Q: What does r2SCAN+U give for α-quartz silica?
A: The volume of the conventional unit cell (9 atoms) is 113.9 Å³.

Task: estimate the r2SCAN meta-GGA result for gallium titanium oxide (Ga2Ti3O8) in No. 166.
Answer: cell volume V (hexagonal axes) 968.0 Å³ and number of formula units Z 6

Q: What does TM give for Zr4C2SbS in No. 187?
A: The unit cell volume (Z = 1) is 131.7 Å³ and the volume per atom is 16.46 Å³.

Q: What does DFT-LDA give for GePb2SiC3Sn in No. 25?
A: The unit-cell volume is 136.8 Å³ and the number of atoms in the cell is 8.

Task: estimate the DFT (PBEsol) result for gallium aluminum antimonide (GaAlSb2) in No. 115.
Answer: volume of the conventional unit cell 115.8 Å³ and number of atoms in the cell 4

Task: estimate the DFT-LDA result for intermetallic HfNi7 in No. 187 (remark: doubtful).
Answer: unit-cell volume 87.79 Å³ and number of atoms in the cell 8

Task: estimate the r2SCAN meta-GGA result for Cd2ZnS2Se in No. 44.
Answer: volume of the unit cell (12 atoms) 292.7 Å³

Task: estimate the rVV10 result for praseodymium hexaboride (PrB6) in No. 221.
Answer: cell volume (Z = 1) 71.54 Å³ and volume per atom 10.22 Å³

Q: What does r2SCAN meta-GGA give for mercury molybdenum fluoride (HgMo2F6) in No. 225?
A: The cell volume V is 574.6 Å³, the number of formula units Z is 4 and the volume per atom is 15.96 Å³.

Q: What does PET-MAD-S 1.6 (machine-learned potential) give for lanthanum cobaltite (LaCoO3) in No. 167?
A: The unit cell volume (hexagonal axes, 30 atoms) is 329.7 Å³.

Q: What does r2SCAN meta-GGA give for copper antimonide (Cu7Sb) in No. 123?
A: The unit-cell volume is 103.0 Å³ and the number of formula units Z is 1.

Task: estimate the PET-OMat-S (machine-learned potential) result for Cu2CdSiTe4 in No. 42.
Answer: cell volume 917.8 Å³ and number of atoms in the cell 32

Task: estimate the DFT-LDA result for cubic rubidium zinc fluoride.
Answer: unit cell volume (5 atoms) 65.80 Å³

Task: estimate the r2SCAN meta-GGA result for PbSiO4 in No. 20.
Answer: volume of the unit cell (Z = 4) 354.6 Å³

Q: What does DFT (PBEsol) give for Ag3AlF8 in C222?
A: The conventional cell volume (24 atoms) is 369.3 Å³.

Task: estimate the r2SCAN meta-GGA result for zinc tantalum nitride (Zn2TaN3) in No. 44.
Answer: cell volume 150.4 Å³ and number of atoms in the cell 12

Task: estimate the rev-vdW-DF2 result for ZrPdSi in F-43m.
Answer: cell volume 226.7 Å³ and number of formula units Z 4

Q: What does SevenNet-l3i5 (machine-learned potential) give for GaInSb2Te6 in Imm2?
A: The cell volume V is 624.9 Å³ and the number of atoms in the cell is 20.

Q: What does DFT (PBEsol) give for intermetallic YAu2Zn5 in No. 12?
A: The cell volume is 276.1 Å³, the number of formula units Z is 2 and the volume per atom is 17.26 Å³.

Task: estimate the DFT (PBEsol) result for platinum cobalt nickel silicide (Pt2CoNiSi4) in No. 6.
Answer: unit cell volume 105.9 Å³ and number of formula units Z 1

Q: What does SevenNet-0 (machine-learned potential) give for intermetallic MnZn3 in No. 123 (remark: doubtful)?
A: The conventional cell volume is 55.23 Å³ and the number of atoms in the cell is 4.

Q: What does r2SCAN meta-GGA give for Hf3BC2 in Cmcm?
A: The unit cell volume (Z = 4) is 306.2 Å³.

Task: estimate the HSE06 hybrid DFT result for beryllium silicon nitride (BeSiN2) in No. 26.
Answer: cell volume V (8 atoms) 66.00 Å³

Task: estimate the DFT (PBEsol) result for lanthanum lutetium oxide (LaLuO3) in No. 62.
Answer: cell volume (Z = 4) 287.9 Å³